| compound | space group | method | result |
|---|---|---|---|
| Au8Zn2Si | Immm | r²SCAN | E_hull 42 meV atom⁻¹; crystal binding energy relative to isolated atoms 3.25 eV atom⁻¹; density of states at the Fermi level 0.29 per eV per atom; unrenormalized Sommerfeld coefficient γ_0 7.5 mJ/(mol K²); density ρ 15.34 g cm⁻³; ΔH_f (incl. SOC) -0.078 eV atom⁻¹ |
| Pt5Cu2Al | Pbam | r²SCAN | E_hull 22 meV atom⁻¹; crystal binding energy relative to isolated atoms 5.41 eV atom⁻¹; density of states at the Fermi level 0.55 per eV per atom; unrenormalized Sommerfeld coefficient γ_0 10.32 mJ/(mol K²); density ρ 16.59 g cm⁻³; ΔH_f (incl. SOC) -0.414 eV atom⁻¹ |
| Pd8ZnAl2 | Immm | r²SCAN | E_hull 40 meV atom⁻¹; crystal binding energy relative to isolated atoms 4.33 eV atom⁻¹; density of states at the Fermi level 0.38 per eV per atom; unrenormalized Sommerfeld coefficient γ_0 9.9 mJ/(mol K²); density ρ 9.90 g cm⁻³ |
| BaCuIn3 | I4mm | r²SCAN | E_hull 36 meV atom⁻¹; crystal binding energy relative to isolated atoms 3.04 eV atom⁻¹; density of states at the Fermi level 0.40 per eV per atom; unrenormalized Sommerfeld coefficient γ_0 4.70 mJ/(mol K²); density ρ 6.86 g cm⁻³ |
| Cr2MnGeN | I4/mcm | r²SCAN | E_hull 88 meV atom⁻¹; crystal binding energy relative to isolated atoms 4.10 eV atom⁻¹; density of states at the Fermi level 0.52 per eV per atom; unrenormalized Sommerfeld coefficient γ_0 6.15 mJ/(mol K²); density ρ 6.81 g cm⁻³ |
| Ru2NiSi | P4/mmm | r²SCAN | E_hull 63 meV atom⁻¹; crystal binding energy relative to isolated atoms 5.81 eV atom⁻¹; density of states at the Fermi level 0.53 per eV per atom; unrenormalized Sommerfeld coefficient γ_0 4.96 mJ/(mol K²); density ρ 9.88 g cm⁻³ |
| Ni2PtUO8 | Cmmm | r2SCAN+U | E_hull 52 meV atom⁻¹; density of states at the Fermi level 0.15 per eV per atom; unrenormalized Sommerfeld coefficient γ_0 4.2 mJ/(mol K²); density ρ 8.32 g cm⁻³; N(E_F) with SOC 0.17 per eV per atom |
| Ti6Sb2S | P-62m | r²SCAN | E_hull 27 meV atom⁻¹; crystal binding energy relative to isolated atoms 4.76 eV atom⁻¹; density of states at the Fermi level 0.89 per eV per atom; unrenormalized Sommerfeld coefficient γ_0 18.81 mJ/(mol K²); density ρ 6.07 g cm⁻³; ΔH_f (incl. SOC) -0.743 eV atom⁻¹ |
| Ag6ZnF12 | R-3 | r²SCAN | E_hull 18 meV atom⁻¹; crystal binding energy relative to isolated atoms 3.02 eV atom⁻¹; density of states at the Fermi level 0.36 per eV per atom; unrenormalized Sommerfeld coefficient γ_0 16.0 mJ/(mol K²); density ρ 5.79 g cm⁻³ |
| Sc3Ni8Au | R3m | r²SCAN | E_hull 0.0 meV atom⁻¹; crystal binding energy relative to isolated atoms 4.85 eV atom⁻¹; density of states at the Fermi level 0.67 per eV per atom; unrenormalized Sommerfeld coefficient γ_0 19.0 mJ/(mol K²); density ρ 8.43 g cm⁻³; ΔH_f (incl. SOC) -0.462 eV atom⁻¹ |
| La2Ni4SbP3 | P-4m2 | r²SCAN | E_hull 125 meV atom⁻¹; crystal binding energy relative to isolated atoms 4.82 eV atom⁻¹; density of states at the Fermi level 0.43 per eV per atom; unrenormalized Sommerfeld coefficient γ_0 10.1 mJ/(mol K²); density ρ 7.28 g cm⁻³; ΔH_f (incl. SOC) -0.901 eV atom⁻¹ |
| Ti4Pd5Zn | P4/mmm | r²SCAN | E_hull 27 meV atom⁻¹; crystal binding energy relative to isolated atoms 4.64 eV atom⁻¹; density of states at the Fermi level 0.70 per eV per atom; unrenormalized Sommerfeld coefficient γ_0 16.4 mJ/(mol K²); density ρ 8.65 g cm⁻³ |
| ZrNi2Rh | P4/mmm | r²SCAN | E_hull 0.0 meV atom⁻¹; crystal binding energy relative to isolated atoms 5.66 eV atom⁻¹; density of states at the Fermi level 0.64 per eV per atom; unrenormalized Sommerfeld coefficient γ_0 6.00 mJ/(mol K²); density ρ 9.45 g cm⁻³ |
| Mn2RhPt | P4/mmm | r²SCAN | E_hull 1 meV atom⁻¹; crystal binding energy relative to isolated atoms 4.99 eV atom⁻¹; density of states at the Fermi level 0.89 per eV per atom; unrenormalized Sommerfeld coefficient γ_0 8.36 mJ/(mol K²); density ρ 11.92 g cm⁻³; ΔH_f (incl. SOC) -0.590 eV atom⁻¹ |
| Y2MgPd4Ga3 | P-4m2 | r²SCAN | E_hull 48 meV atom⁻¹; crystal binding energy relative to isolated atoms 4.29 eV atom⁻¹; density of states at the Fermi level 0.51 per eV per atom; unrenormalized Sommerfeld coefficient γ_0 12.1 mJ/(mol K²); density ρ 7.48 g cm⁻³ |
| V2WSe2S4 | P3m1 | r2SCAN+rVV10 | E_hull 76 meV atom⁻¹; crystal binding energy relative to isolated atoms 4.89 eV atom⁻¹; density of states at the Fermi level 0.18 per eV per atom; unrenormalized Sommerfeld coefficient γ_0 3.87 mJ/(mol K²); density ρ 5.48 g cm⁻³; ΔH_f (incl. SOC) -0.880 eV atom⁻¹ |
| Sr2Ag3Ge | Pmm2 | r²SCAN | E_hull 51 meV atom⁻¹; crystal binding energy relative to isolated atoms 3.03 eV atom⁻¹; density of states at the Fermi level 0.38 per eV per atom; unrenormalized Sommerfeld coefficient γ_0 5.34 mJ/(mol K²); density ρ 6.10 g cm⁻³ |
| Hf4VIn3 | P4/mmm | r²SCAN | E_hull 39 meV atom⁻¹; crystal binding energy relative to isolated atoms 4.84 eV atom⁻¹; density of states at the Fermi level 0.75 per eV per atom; unrenormalized Sommerfeld coefficient γ_0 14.24 mJ/(mol K²); density ρ 11.07 g cm⁻³; ΔH_f (incl. SOC) -0.176 eV atom⁻¹ |
| Sr3Al2Ge2 | C2/m | r²SCAN | E_hull 97 meV atom⁻¹; crystal binding energy relative to isolated atoms 3.41 eV atom⁻¹; density of states at the Fermi level 0.36 per eV per atom; unrenormalized Sommerfeld coefficient γ_0 6.02 mJ/(mol K²); density ρ 3.81 g cm⁻³ |
| ScZr2Au | Immm | r²SCAN | E_hull 110 meV atom⁻¹; crystal binding energy relative to isolated atoms 5.05 eV atom⁻¹; density of states at the Fermi level 0.63 per eV per atom; unrenormalized Sommerfeld coefficient γ_0 5.96 mJ/(mol K²); density ρ 8.38 g cm⁻³; ΔH_f (incl. SOC) -0.369 eV atom⁻¹ |
| ScTiRu2 | P4/mmm | r²SCAN | E_hull 28 meV atom⁻¹; crystal binding energy relative to isolated atoms 6.02 eV atom⁻¹; density of states at the Fermi level 0.44 per eV per atom; unrenormalized Sommerfeld coefficient γ_0 4.12 mJ/(mol K²); density ρ 8.03 g cm⁻³ |
| LaNiRhGaP | P4/nmm | r²SCAN | E_hull 69 meV atom⁻¹; crystal binding energy relative to isolated atoms 5.04 eV atom⁻¹; density of states at the Fermi level 0.57 per eV per atom; unrenormalized Sommerfeld coefficient γ_0 6.75 mJ/(mol K²); density ρ 7.98 g cm⁻³ |
| SrAg2InGa | Imm2 | r²SCAN | E_hull 27 meV atom⁻¹; crystal binding energy relative to isolated atoms 2.89 eV atom⁻¹; density of states at the Fermi level 0.40 per eV per atom; unrenormalized Sommerfeld coefficient γ_0 4.75 mJ/(mol K²); density ρ 6.86 g cm⁻³ |
| Zr10Sn7 | P-31m | r²SCAN | E_hull 4 meV atom⁻¹; crystal binding energy relative to isolated atoms 5.33 eV atom⁻¹; density of states at the Fermi level 0.55 per eV per atom; unrenormalized Sommerfeld coefficient γ_0 21.9 mJ/(mol K²); density ρ 7.50 g cm⁻³; ΔH_f (incl. SOC) -0.640 eV atom⁻¹ |